r²SCAN+rVV10 predicts that the cubic TaC(100)/trigonal HfSe$_{2}$(0001) interface (remark: this method failed a lab check: work of separation) has a work of separation of 0.87 J/m^2.
r²SCAN+rVV10 gives the cubic KCl(100)/orthorhombic YBO$_{3}$(100) interface a work of separation of 0.661 J/m^2, a minimum distance across the interface d$_{min}$ of 2.70 angstrom and a dipole-induced potential shift at the interface of -0.576 eV.
r²SCAN+rVV10 gives the cubic HfIr$_{3}$(100)/cubic TaN(100) interface a work of separation of 4.53 J/m^2, a minimum distance across the interface d$_{min}$ of 2.38 angstrom and a ΔΦ (film relative to the substrate) of 2.04 eV.
r²SCAN+rVV10 predicts that F-43m CdS(110) on P42/mnm TiO2(110) has a work of separation of 0.306 J/m^2, a minimum distance across the interface d$_{min}$ of 2.45 angstrom and a dipole-induced potential shift at the interface of 0.555 eV.
r²SCAN+rVV10 gives the tetragonal Si$_{3}$Ge(112) [diamond structure (110)]/orthorhombic InS(100) interface a work of separation of 1.13 J/m^2, a minimum distance across the interface d$_{min}$ of 2.17 angstrom and a dipole-induced potential shift at the interface of -0.43 eV.
r²SCAN+rVV10 gives the rhombohedral InSe(0001)/orthorhombic BaZnOS(011) interface a work of separation of 0.331 J/m^2, a minimum distance across the interface d$_{min}$ of 3.45 angstrom and a dipole-induced potential shift at the interface of 0.174 eV.
r²SCAN+rVV10 gives the orthorhombic FeSe$_{2}$(010)/rhombohedral ZnPdF$_{6}$(01$\bar{1}$2) interface a work of separation of 0.993 J/m^2, a minimum distance across the interface d$_{min}$ of 1.89 angstrom and a dipole-induced potential shift at the interface of -2.91 eV.
r²SCAN+rVV10 gives the cubic Pd(111)/orthorhombic Ca$_{2}$Ga$_{2}$O$_{5}$(010) interface (remark: this method failed a lab check: work of separation) a work of separation of 1.48 J/m^2.
r²SCAN+rVV10 predicts that the monoclinic ZnWO$_{4}$(010)/tetragonal CuGaSe$_{2}$(101) interface has a work of separation of 0.482 J/m^2, a minimum distance across the interface d$_{min}$ of 1.97 angstrom and a dipole-induced potential shift at the interface of 0.0295 eV.
r²SCAN+rVV10 gives Im-3m Cs(111) on P63/mmc BN(0001) (remark: this method failed a lab check: work of separation) a work of separation of 0.13 J/m^2.
r²SCAN+rVV10 predicts that P-6m2 MoP(10-10) on Imma Ca3GeO(121) (remark: this method failed a lab check: work of separation) has a work of separation of 1.55 J/m^2.
r²SCAN+rVV10 predicts that the TiO$_{2}$(100) (P4$_{2}$/mnm)/cubic MgSe$_{2}$(100) interface has a work of separation of 0.834 J/m^2, a minimum distance across the interface d$_{min}$ of 2.04 angstrom and a dipole-induced potential shift at the interface of -0.00339 eV.
r²SCAN+rVV10 predicts that the tetragonal Cu$_{2}$CdSnTe$_{4}$(101)/monoclinic V$_{2}$O$_{5}$(001) interface has a work of separation of 0.60 J/m^2, a minimum distance across the interface d$_{min}$ of 2.10 angstrom and a dipole-induced potential shift at the interface of -2.17 eV.
r²SCAN+rVV10 predicts that the orthorhombic Sr$_{2}$Sn(101)/monoclinic HfO$_{2}$(10$\bar{1}$) interface has a work of separation of 1.42 J/m^2, a minimum distance across the interface d$_{min}$ of 2.29 angstrom and a dipole-induced potential shift at the interface of -0.590 eV.
r²SCAN+rVV10 gives the cubic PbTe(100)/rhombohedral Y$_{6}$WO$_{12}$(11$\bar{2}$0) interface a work of separation of 0.733 J/m^2, a minimum distance across the interface d$_{min}$ of 2.38 angstrom and a dipole-induced potential shift at the interface of 1.86 eV.
r²SCAN+rVV10 predicts that the orthorhombic Bi$_{2}$MoO$_{6}$(110)/cubic BeTe(100) interface, lattice match 2 has a work of separation of 1.19 J/m^2, a minimum distance across the interface d$_{min}$ of 1.54 angstrom and a dipole-induced potential shift at the interface of -1.70 eV.
r²SCAN+rVV10 predicts that the cubic BaO(100)/monoclinic Ba$_{2}$Bi$_{2}$O$_{5}$(100) interface has a work of separation of 0.391 J/m^2, a minimum distance across the interface d$_{min}$ of 2.22 angstrom and a dipole-induced potential shift at the interface of -1.04 eV.
r²SCAN+rVV10 gives the cubic Fe(110)/tetragonal Mn$_{2}$Au(110) interface a work of separation of 3.73 J/m^2, a minimum distance across the interface d$_{min}$ of 2.57 angstrom and a ΔΦ (film relative to the substrate) of 0.20 eV.
r²SCAN+rVV10 predicts that Pnma YAlO3(100) on Fd-3m La2Zr2O7(110), fit 2 has a work of separation of 1.25 J/m^2, a minimum distance across the interface d$_{min}$ of 1.94 angstrom and a dipole-induced potential shift at the interface of 0.499 eV.
r²SCAN+rVV10 gives the cubic SrPd$_{2}$(100)/orthorhombic ZrSi$_{2}$(010) interface a work of separation of 3.10 J/m^2 and a minimum distance across the interface d$_{min}$ of 2.35 angstrom.
r²SCAN+rVV10 predicts that the trigonal Ag$_{2}$F(10$\bar{1}$0)/hexagonal InN(10$\bar{1}$0) interface, lattice match 2 (remark: this method failed a lab check: work of separation) has a work of separation of 2.07 J/m^2.
r²SCAN+rVV10 predicts that the cubic Pt(110)/orthorhombic Mo$_{2}$C(010) interface, lattice match 4 has a work of separation of 4.89 J/m^2, a minimum distance across the interface d$_{min}$ of 2.00 angstrom and a ΔΦ (film relative to the substrate) of 1.03 eV.
r²SCAN+rVV10 gives the cubic Ni(110)/orthorhombic NiSi(001) interface a work of separation of 4.35 J/m^2, a minimum distance across the interface d$_{min}$ of 2.27 angstrom and a ΔΦ (film relative to the substrate) of -0.282 eV.
r²SCAN+rVV10 predicts that the hexagonal LiNbO$_{2}$(0001)/orthorhombic SrCaSn(001) interface has a work of separation of 0.90 J/m^2 and a minimum distance across the interface d$_{min}$ of 2.53 angstrom.